[rev-vdW-DF2] Ge3AsP2 in C2/m: volume per atom = 22 Å3/atom
[r2SCAN meta-GGA] orthorhombic AgCuAuI2Br2 in Aem2, No. 39: crystal density = 6.055 g/cm³, avg. NN distance rNN = 2.543 Å, cell parameter a = 8.548 Å, b-axis lattice constant = 8.455 Å, lattice parameter c = 11.87 Å
[r2SCAN with HSE06 band edges] orthorhombic HgP2 in Pna2_1, No. 33, P-site Se, Wyckoff site 4a, x = 0.01, y = 0.73, z = 0.15: 0–0 transition energy for hole capture starting from charge state -1 = 1.04 eV, Franck-Condon shift dFC for capture of a hole by a center of charge -1 = 0.52 eV, average phonon energy ⟨ħω⟩ for hole trapping at a defect of charge -1 = 16 meV, lower-bound estimate of the Huang–Rhys parameter S for hole trapping in charge state -1 = 32.9, classical energy barrier for hole capture by multiphonon emission at charge -1 = 0.13 eV, luminescence band maximum for radiative capture of a hole by the defect with charge -1 = 0.52 eV
[HSEsol+SOC] tetragonal Sr2Ir2InSi in P4mm, No. 99: calculated band gap = 0.0 eV
[HSE06 hybrid DFT] monoclinic GeSiN2O in Cm, No. 8: calculated band gap = 5.4 eV
[r2SCAN+rVV10] monoclinic Na2PuSbTe4 in P2/m, No. 10: largest spin magnetic moment in an atom-centered sphere = 4.95 μ_B
[r2SCAN+U] monoclinic FeVSiO5 in C2/c, No. 15: crystal density = 3.97 g/cm³, E_hull (compound itself excluded from the hull) = 18 meV per atom
[r2SCAN meta-GGA] Pt6CuGa2 in P42/mnm: nearest-neighbour bond length d(Pt–Cu) = 2.56 Å, nearest-neighbour bond length d(Pt–Ga) = 2.59 Å